When Rb$_{3}$Pu(PO$_{4}$)$_{2}$ in No. 12 is calculated with r²SCAN, the cell volume V is 472.1 Å³ and the number of atoms in the cell is 28.
When A-type Y2O3 in P-3m1 is calculated with revPBE, the conventional cell volume (Z = 1) is 70.31 Å³.
We ran HSE06 on ReIr$_{5}$ in No. 65 and found that its conventional cell volume (Z = 2) is 168.6 Å³.
We ran GGA-PBEsol on cesium hexabromotungstate(IV) in Fm-3m and found that its unit cell volume is 1170 Å³ and its number of atoms in the cell is 36.
We ran MS1 on Ti2MoAlC2 in P63mc and found that its unit cell volume is 148.7 Å³, its number of formula units Z is 2 and its volume per atom is 12.39 Å³.
We ran GGA-PBEsol on cubic perovskite bismuth iron oxide and found that its conventional cell volume (5 atoms) is 54.87 Å³.
When LiInAlP$_{2}$ in No. 166 is calculated with r²SCAN, the unit cell volume (hexagonal axes, 30 atoms) is 624.3 Å³.
We ran GGA-PBEsol on hcp yttrium and found that its cell volume is 62.35 Å³ and its number of atoms in the cell is 2.
When RbMg$_{4}$Bi$_{3}$ in No. 123 is calculated with r2SCAN+rVV10, the conventional cell volume (8 atoms) is 257.0 Å³.
When Ag$_{2}$ZnSiSe$_{2}$S$_{2}$ in No. 5 is calculated with GGA-PBEsol, the unit-cell volume (Z = 2) is 347.4 Å³ and the volume per atom is 21.71 Å³.
We ran rev-vdW-DF2 on Li$_{2}$Zn in No. 160 and found that its unit cell volume (hexagonal axes) is 153.2 Å³, its number of atoms in the cell is 9 and its volume per atom is 17.02 Å³.
When CaZnSnO$_{4}$ in No. 74 is calculated with r²SCAN, the volume of the unit cell is 369.3 Å³ and the number of atoms in the cell is 28.
We ran HISS on H$_{4}$ZnO$_{2}$Br$_{2}$ in No. 12 and found that its volume of the unit cell (Z = 2) is 280.8 Å³.
When Ga$_{3}$Sc$_{2}$AlN$_{6}$ in No. 157 is calculated with GGA-PBEsol, the unit cell volume is 145.2 Å³ and the number of formula units Z is 1.
We ran GGA-PBEsol on B2 LuAu in Pm-3m and found that its unit cell volume (Z = 1) is 42.09 Å³ and its volume per atom is 21.04 Å³.
When La$_{3}$Co$_{2}$Ni$_{4}$ in No. 12 is calculated with r2SCAN+rVV10, the volume of the conventional unit cell is 334.9 Å³ and the number of atoms in the cell is 18.
We ran LDA on Cu$_{2}$SiSe$_{3}$ in No. 36 and found that its conventional cell volume (24 atoms) is 473.9 Å³.
We ran PET-MAD (a learned potential that was trained on r2SCAN), at its own relaxed structure and not DFT's on strontianite (strontium carbonate) in No. 62 and found that its unit cell volume (20 atoms) is 257.4 Å³.
We ran r²SCAN on SrAu$_{4}$Sb in No. 216 and found that its volume of the unit cell (24 atoms) is 520.0 Å³ and its volume per atom is 21.67 Å³.
We ran r²SCAN on Rb$_{3}$Au$_{3}$Sb$_{2}$ in No. 166 and found that its conventional cell volume (hexagonal axes, Z = 3) is 807.6 Å³.
We ran OFR2 on Zn$_{2}$ZrTi in No. 99 and found that its volume of the conventional unit cell is 66.90 Å³ and its number of formula units Z is 1.
When As$_{4}$O$_{2}$Se$_{3}$S in No. 1 is calculated with PBEsol+D3(BJ) (remark: doubtful: this method may have relaxed the cell to another structure than the given one), the unit-cell volume (Z = 1) is 187.0 Å³ and the volume per atom is 18.70 Å³.
We ran PET-OMat-S (machine-learned potential) on ZnPb$_{3}$ in No. 225 and found that its unit-cell volume is 463.6 Å³ and its number of formula units Z is 4.
We ran SevenNet-l3i5 (machine-learned potential) on disodium metasilicate (Na$_{2}$SiO$_{3}$) in No. 36 and found that its unit cell volume is 319.1 Å³ and its number of atoms in the cell is 24.
When NbIrGe in No. 187 is calculated with HISS+SOC, the cell volume V (Z = 1) is 45.18 Å³.
We ran r2SCAN+D4 on C$_{14}$H$_{8}$ClNO$_{2}$ in No. 19 and found that its conventional cell volume is 1088 Å³, its number of formula units Z is 4 and its volume per atom is 10.46 Å³.
When Ti$_{3}$CoPd$_{2}$Ge$_{3}$ in No. 38 is calculated with MACE-MPA-0 (machine-learned potential), the unit cell volume (Z = 2) is 271.5 Å³ and the volume per atom is 15.09 Å³.
When Zr$_{2}$PtSb$_{4}$ in No. 11 is calculated with r2SCAN+rVV10, the volume of the conventional unit cell is 1280 Å³, the number of atoms in the cell is 56 and the volume per atom is 22.85 Å³.
When TaNi$_{2}$Ge$_{3}$ in No. 123 is calculated with GGA-PBEsol, the unit cell volume (Z = 1) is 84.25 Å³.
When CrB-type ScSi in Cmcm is calculated with r²SCAN, the unit-cell volume (8 atoms) is 144.6 Å³.
We ran vdW-DF-cx on zirconium chloride (ZrCl$_{4}$) in No. 13 and found that its cell volume is 285.4 Å³ and its number of formula units Z is 2.
When RbBr2 in C2/m is calculated with PET-OMat-S+D3(BJ) (machine-learned potential), the cell volume V is 489.5 Å³ and the number of formula units Z is 4.